First-principles data

An aluminum-for-zinc substitution in Zn8TeSe7 (space group No. 216) (site 16e at 0.13 0.13 0.13) was studied in r2SCAN with HSE06 band edges (remark: further charges may be stable), where its (+/0) level relative to the valence band maximum equals 2.10 eV and its (+/0) level's depth below the conduction band minimum equals 0.02 eV.